| compound | space group | case | theory | remark | result |
|---|---|---|---|---|---|
| LiAu2Sn | Fm-3m | (210) surface | r²SCAN | - | work function 4.22 eV |
| C₁₃H₁₁NO₅ | P1̄, triclinic | - | r2SCAN+rVV10 | - | mean Bader basin volume (C) 9.7 Å³; mean Bader basin volume (H) 4.9 Å³; mean Bader basin volume (O) 16.7 Å³; mean Bader basin volume (N) 13.8 Å³ |
| silver tetrathioarsenate | Pmn2₁, orthorhombic | - | r2SCANh | - | static dielectric constant 9.0 |
| tetragonal cadmium germanium arsenide (110)/tetragonal cadmium silicon arsenide (110) heterointerface, fit 3 | - | - | r2SCAN+rVV10 with dielectric-dependent hybrid r2SCAN band edges | this method missed its lab check | valence offset (film less substrate) 0.28 eV; conduction offset (film less substrate) -0.80 eV |